We ran r2SCAN+rVV10 on triclinic Ba7Bi2KSbTe3 in P1 and found that its compression modulus is 28 GPa.
We ran DFT (r2SCAN) on La2Ni9In in Cmmm and found that its compression modulus is 135 GPa.
When trigonal Al3Cu2Ru in P-3m1 is calculated with DFT (r2SCAN), the compression modulus is 162 GPa.
When Ga4SnSb2Se in I-4 is calculated with r2SCAN+rVV10, the compression modulus is 53 GPa.